Simulation summary

Compound, Symmetry, System, Theory, Remark, Result, measured
FeLa4Sb2S10, "Pbcm, no. 57", -, HSE06, -, calculated band gap 2.12 eV, FeLa4Sb2S10 (phase not stated): optical gap = 1.0 eV
Ca7GeN6, "Pbcn, no. 60", -, r2SCAN shifted to the HSE06 gap, -, refractive index at 589 nm (along a) 2.45; refractive index at 589 nm (along b) 2.43; refractive index at 589 nm (along c) 2.45, -
TiYGe, "I4/mmm, no. 139", -, r²SCAN, "metallic, and in good metals electrons carry most of the heat", bulk over shear modulus 1.49; longitudinal sound speed 5.59 km/s; transverse sound speed 3.32 km/s; mean sound speed 3.68 km/s; Debye temperature 396 K; minimum lattice thermal conductivity 0.89 W/(m K), -
NaRuC2O6, "R-3, no. 148", -, r²SCAN, -, volume 10.4 Å³ per atom, -
BaS2, "C2/c, no. 15", substitutional O impurity at the S site, r2SCAN+rVV10 with HSE06 band edges, further charges may be stable, unpaired electrons (charge +1) 1; unpaired electrons (charge 0) 0.00, -
Fe4NbTi, "F-43m, no. 216", -, r²SCAN, -, field gradient Vzz (Ti) 0.00 ×10²¹ V/m²; field gradient Vzz (Nb) 0.00 ×10²¹ V/m²; field gradient Vzz (Fe) -5.29 ×10²¹ V/m²; field gradient's asymmetry (Fe) 0.00, -
PdTlRbBr4, "Pmmm, no. 47", -, r2SCAN+rVV10, -, volume 34.6 Å³ per atom, -
LiLuSi, F-43m, temperature: 300, "Boltzmann equation in PET-MAD, on a structure that the potential relaxed and DFT didn't", -, "mean lattice thermal conductivity at 300 K by the Boltzmann equation in a learned potential 9.41 W/(m K); lattice thermal conductivity in its best direction at 300 K by the Boltzmann equation in a learned potential 9.41 W/(m K); lattice thermal conductivity in its worst direction at 300 K by the Boltzmann equation in a learned potential 9.41 W/(m K); ratio of the best direction's lattice thermal conductivity to the worst's at 300 K by the Boltzmann equation in a learned potential 1.00; mean lattice thermal conductivity with one isotope of each element at 300 K by the Boltzmann equation in a learned potential 9.45 W/(m K); mean width of the phonons, as a share of their frequency, at 300 K by the Boltzmann equation in a learned potential 1.42 %", -